Computed values

## In4PtPdSr2 [Amm2]
r2SCAN meta-GGA results
stiffness coefficient c11: 89.3 GPa
stiffness coefficient c12: 59.9 GPa
stiffness coefficient c13: 32.0 GPa
stiffness coefficient c22: 109 GPa
stiffness coefficient c23: 41.7 GPa
stiffness coefficient c33: 64.4 GPa

## ZnPdSr2N [P2_1/m]
r2SCAN meta-GGA results
stiffness coefficient c11: 77.3 GPa
stiffness coefficient c12: 48.8 GPa
stiffness coefficient c13: 30.4 GPa
stiffness coefficient c22: 71.1 GPa
stiffness coefficient c23: 40.6 GPa
stiffness coefficient c33: 71.3 GPa

## Sn2S3 [P2_1/m]
r2SCAN+rVV10 results
stiffness coefficient c44: 30.7 GPa
stiffness coefficient c55: 23.3 GPa
stiffness coefficient c66: 20.1 GPa
stiffness coefficient c15: 10.0 GPa
stiffness coefficient c25: 10.4 GPa
stiffness coefficient c35: 17.9 GPa

## SnInAgS4 [Imma]
r2SCAN meta-GGA results
stiffness coefficient c11: 115 GPa
stiffness coefficient c12: 38.5 GPa
stiffness coefficient c13: 61.6 GPa
stiffness coefficient c22: 107 GPa
stiffness coefficient c23: 62.3 GPa
stiffness coefficient c33: 87.5 GPa

## PtMgBa3O6 [R-3c]
r2SCAN meta-GGA results
stiffness coefficient c11: 186 GPa
stiffness coefficient c12: 82.4 GPa
stiffness coefficient c13: 56.2 GPa
stiffness coefficient c33: 221 GPa
stiffness coefficient c44: 42.1 GPa
stiffness coefficient c14: 3.5 GPa

## PdZnSr3O6 [R-3c]
r2SCAN meta-GGA results
stiffness coefficient c11: 206 GPa
stiffness coefficient c12: 80.6 GPa
stiffness coefficient c13: 65.7 GPa
stiffness coefficient c33: 250 GPa
stiffness coefficient c44: 48.3 GPa
stiffness coefficient c14: 0.8 GPa

## C12H10Br2N2Zn [P-1]
r2SCAN+rVV10 results
stiffness coefficient c24: 0.2 GPa
stiffness coefficient c25: -0.8 GPa
stiffness coefficient c26: -2.2 GPa
stiffness coefficient c34: -1.7 GPa
stiffness coefficient c35: -5.9 GPa
stiffness coefficient c36: -1.6 GPa

## α-ZrBa2F8
r2SCAN meta-GGA results
stiffness coefficient c11: 66.2 GPa
stiffness coefficient c12: 29.6 GPa
stiffness coefficient c13: 36.2 GPa
stiffness coefficient c22: 96.4 GPa
stiffness coefficient c23: 55.1 GPa
stiffness coefficient c33: 132 GPa

## Cr2ZnSe2S2 [F-43m]
r2SCAN meta-GGA results
stiffness coefficient c11: 128 GPa
stiffness coefficient c12: 63.4 GPa
stiffness coefficient c44: 47.8 GPa

## Zr3IrN [Cmcm]
r2SCAN meta-GGA results
stiffness coefficient c11: 253 GPa
stiffness coefficient c12: 156 GPa
stiffness coefficient c13: 130 GPa
stiffness coefficient c22: 271 GPa
stiffness coefficient c23: 127 GPa
stiffness coefficient c33: 302 GPa

## Ba2GeAs2 [P2_1/c]
r2SCAN+rVV10 results
stiffness coefficient c11: 73.8 GPa
stiffness coefficient c12: 25.1 GPa
stiffness coefficient c13: 15.2 GPa
stiffness coefficient c22: 68.5 GPa
stiffness coefficient c23: 19.9 GPa
stiffness coefficient c33: 90.0 GPa

## AgTe2Se4 [P-1]
r2SCAN+rVV10 results
stiffness coefficient c11: 66.5 GPa
stiffness coefficient c12: 28.2 GPa
stiffness coefficient c13: 37.8 GPa
stiffness coefficient c22: 49.3 GPa
stiffness coefficient c23: 30.5 GPa
stiffness coefficient c33: 66.9 GPa

## BeLiSb [P6_3mc]
r2SCAN meta-GGA results
stiffness coefficient c11: 133 GPa
stiffness coefficient c12: 30.5 GPa
stiffness coefficient c13: 17.8 GPa
stiffness coefficient c33: 127 GPa
stiffness coefficient c44: 47.1 GPa

## Ca2MgPt2Al3 [Cm]
r2SCAN meta-GGA results
stiffness coefficient c46: 3.7 GPa

## Cu7Al3 [C2/m]
r2SCAN meta-GGA results
stiffness coefficient c46: 12.0 GPa

## In3Sr4Ge [Pmm2]
r2SCAN meta-GGA results
stiffness coefficient c11: 58.7 GPa
stiffness coefficient c12: 25.6 GPa
stiffness coefficient c13: 20.4 GPa
stiffness coefficient c22: 47.3 GPa
stiffness coefficient c23: 15.5 GPa
stiffness coefficient c33: 63.0 GPa

## ZnAgBa2N [P2_1/m]
r2SCAN+rVV10 results
stiffness coefficient c44: 13.8 GPa
stiffness coefficient c55: 14.8 GPa
stiffness coefficient c66: 9.0 GPa
stiffness coefficient c15: -4.8 GPa
stiffness coefficient c25: -2.2 GPa

## Zn2PtSc8 [C2/m]
r2SCAN meta-GGA results
stiffness coefficient c46: -0.1 GPa

## Ga2SrO4 [P2_1/c]
r2SCAN meta-GGA results
stiffness coefficient c44: 44.1 GPa
stiffness coefficient c55: 34.2 GPa
stiffness coefficient c66: 32.3 GPa
stiffness coefficient c15: -3.3 GPa
stiffness coefficient c25: -4.0 GPa
stiffness coefficient c35: -7.0 GPa

## monoclinic NaSbS2 [C2/c]
r2SCAN meta-GGA results
stiffness coefficient c11: 43.2 GPa
stiffness coefficient c12: 15.9 GPa
stiffness coefficient c13: 23.4 GPa
stiffness coefficient c22: 35.1 GPa
stiffness coefficient c23: 7.9 GPa
stiffness coefficient c33: 82.0 GPa

## MnSrSi [P4/nmm]
r2SCAN meta-GGA results
stiffness coefficient c11: 115 GPa
stiffness coefficient c12: 6.8 GPa
stiffness coefficient c13: 31.5 GPa
stiffness coefficient c33: 60.6 GPa
stiffness coefficient c44: 37.7 GPa
stiffness coefficient c66: 44.5 GPa

## Nb2NdCsO7 [P4/mmm]
r2SCAN meta-GGA results
stiffness coefficient c11: 242 GPa
stiffness coefficient c12: 14.9 GPa
stiffness coefficient c13: 47.4 GPa
stiffness coefficient c33: 94.2 GPa
stiffness coefficient c44: 26.9 GPa
stiffness coefficient c66: 61.1 GPa

## C19H14N2 [P-1]
r2SCAN+rVV10 results
stiffness coefficient c11: 26.0 GPa
stiffness coefficient c12: 9.9 GPa
stiffness coefficient c13: 10.9 GPa
stiffness coefficient c22: 15.7 GPa
stiffness coefficient c23: 9.8 GPa
stiffness coefficient c33: 18.5 GPa

## Sn3Pd2 [P6_3/mmc]
r2SCAN meta-GGA results
stiffness coefficient c11: 137 GPa
stiffness coefficient c12: 89.7 GPa
stiffness coefficient c13: 68.4 GPa
stiffness coefficient c33: 170 GPa
stiffness coefficient c44: 39.0 GPa

## ordered CuIn0.5Ga0.5TeSe [C2]
r2SCAN+rVV10 results
stiffness coefficient c11: 100 GPa
stiffness coefficient c12: 50.0 GPa
stiffness coefficient c13: 30.3 GPa
stiffness coefficient c22: 80.7 GPa
stiffness coefficient c23: 50.0 GPa
stiffness coefficient c33: 103 GPa

## Ni2CaGe [P6_3/mmc]
r2SCAN meta-GGA results
stiffness coefficient c11: 214 GPa
stiffness coefficient c12: 82.6 GPa
stiffness coefficient c13: 24.5 GPa
stiffness coefficient c33: 112 GPa
stiffness coefficient c44: 19.5 GPa

## InCuCoZr [F-43m]
r2SCAN meta-GGA results
stiffness coefficient c11: 192 GPa
stiffness coefficient c12: 98.8 GPa
stiffness coefficient c44: 88.1 GPa

## Sn4Pt [Ccce]
r2SCAN meta-GGA results
stiffness coefficient c44: 24.9 GPa
stiffness coefficient c55: 51.0 GPa
stiffness coefficient c66: 32.8 GPa

## C9H8Cl3NO2 [P-1]
r2SCAN+rVV10 results
stiffness coefficient c44: 4.2 GPa
stiffness coefficient c55: 11.5 GPa
stiffness coefficient c66: 7.6 GPa
stiffness coefficient c14: -0.4 GPa
stiffness coefficient c15: 1.1 GPa
stiffness coefficient c16: 2.3 GPa

## V2Sc2C3 [C2/m]
r2SCAN meta-GGA results
stiffness coefficient c11: 304 GPa
stiffness coefficient c12: 91.0 GPa
stiffness coefficient c13: 108 GPa
stiffness coefficient c22: 363 GPa
stiffness coefficient c23: 64.8 GPa
stiffness coefficient c33: 367 GPa

## Ta3Al [Cmcm]
r2SCAN meta-GGA results
stiffness coefficient c11: 273 GPa
stiffness coefficient c12: 130 GPa
stiffness coefficient c13: 157 GPa
stiffness coefficient c22: 329 GPa
stiffness coefficient c23: 92.6 GPa
stiffness coefficient c33: 341 GPa

## AgPd [C2/m]
r2SCAN meta-GGA results
stiffness coefficient c11: 226 GPa
stiffness coefficient c12: 89.0 GPa
stiffness coefficient c13: 104 GPa
stiffness coefficient c22: 212 GPa
stiffness coefficient c23: 116 GPa
stiffness coefficient c33: 201 GPa